Calculated properties

Ag3PO4(100) [P-43n, no. 218] by HSE06, as a correction to r2SCAN+rVV10 (remark: about 0.4 eV more on a face of like energy; a learned potential puts a cut that couldn't be used 0.06 J/m² lower; the crystal distorts in a learned potential) -> surface HSE06-calculated ionization energy (IE) 6.66 eV, electron affinity χ of the lowest-energy surface calculated with HSE06 4.88 eV
RbCuTe(001) [P4/nmm, no. 129] by HSE06, as a correction to r2SCAN+rVV10 -> surface HSE06-calculated ionization energy (IE) 1.88 eV, electron affinity χ of the lowest-energy surface calculated with HSE06 0.33 eV
La2SiO4Te(010) [Pbcm, no. 57] by HSE06, as a correction to r2SCAN+rVV10 -> surface HSE06-calculated ionization energy (IE) 5.34 eV, surface electron affinity (EA) from the HSE06 hybrid functional 2.21 eV
Ga3SbTe3(010) [Cm, no. 8] by HSE06, as a correction to r2SCAN+rVV10 (remark: about 0.4 eV more on a face of like energy) -> surface HSE06-calculated ionization energy (IE) 4.86 eV, electron affinity χ of the lowest-energy surface calculated with HSE06 4.14 eV